Simulation summary

Calculations on TiIn (space group P4/mmm, #123) with PET-OMAD-S (machine-learned potential) yield a compression modulus of 98 GPa. Calculations on Hf2ReMn3 (space group P63/mmc) with DFT (r2SCAN) yield a compression modulus of 144 GPa. With DFT (r2SCAN), we obtain for Ca6SnO8 (space group Fm-3m, #225) a compression modulus of 108 GPa. With SevenNet-0 (machine-learned potential), we obtain for Ni2Zn2Ge (space group P-3m1, #164) a compression modulus of 127 GPa. With DFT (r2SCAN), we obtain for Ca3PbH2 (space group Cmcm, #63) a compression modulus of 37 GPa. With DFT (r2SCAN), we obtain for SrCaZn2 (space group Amm2, #38) a compression modulus of 30 GPa. With PET-OMat-S (machine-learned potential), we obtain for CoNiB2 (space group Pmc21, #26) a compression modulus of 278 GPa. With DFT (r2SCAN), we obtain for Mg2PdAl3 (space group P63/mmc) a compression modulus of 92 GPa. Calculations on TcNi7 (space group Fm-3m, #225) with DFT (r2SCAN) yield a compression modulus of 212 GPa. With DFT (r2SCAN), we obtain for Ag4In3Sn (space group Pmm2, #25) a compression modulus of 66 GPa. Calculations on BaAgGa (space group P4/nmm) with PET-OMat-S (machine-learned potential) yield a compression modulus of 23 GPa. With r2SCAN+U, we obtain for Sr3MnHf2O9 (space group P-3m1, #164) a compression modulus of 177 GPa.